Computed values

r2SCAN+U run on TiNb2O5 (No. 148) finished: volume of the conventional unit cell (hexagonal axes) = 3000 Å³, number of atoms in the cell = 240
HSE06 run on LiNiC2O6 (No. 148) finished: cell volume (hexagonal axes) = 275.8 Å³, number of atoms in the cell = 30
PBE run on GeSnSeTe (No. 160) finished: unit cell volume (hexagonal axes) = 340.0 Å³, number of formula units Z = 3
vdW-DF-cx run on PaTe5 (No. 63) finished: cell volume = 845.3 Å³, number of formula units Z = 4
MACE-MPA-0 (machine-learned potential) run on YLu5Al2O2 (No. 139) finished: unit cell volume (Z = 2) = 410.1 Å³
optB88-vdW run on LaScGa2 (P4/mmm) finished: unit-cell volume (4 atoms) = 90.90 Å³, volume per atom = 22.72 Å³
PET-OMat-S+D3(BJ) (machine-learned potential) run on HfZrSSe3 (No. 8) finished: unit cell volume = 284.9 Å³, number of formula units Z = 2, volume per atom = 23.74 Å³
r2SCAN run on perovskite KZnF3 (Pm-3m) finished: volume of the conventional unit cell (Z = 1) = 66.25 Å³
PBEsol run on Zr2Mo12P7 (No. 174) finished: conventional cell volume = 313.3 Å³, number of formula units Z = 1
r2SCAN+rVV10 run on NaGaCl4 (sodium tetrachlorogallate) (No. 19) finished: unit cell volume (Z = 4) = 596.2 Å³
PET-OMat-S+D3(BJ) (machine-learned potential) run on NaInS2 (No. 166) finished: volume of the conventional unit cell (hexagonal axes, Z = 3) = 246.5 Å³
LAK run on demicheleite-(Cl) (BiSCl) (Pnma) finished: volume of the conventional unit cell = 335.8 Å³, number of formula units Z = 4